When L12 Pt<sub>3</sub>Cu is calculated with DFT (LDA) (remark: doubtful: it includes the strain energy of another functional's geometry), the total-energy difference E − E_Cmmm is 9.39 meV atom⁻¹.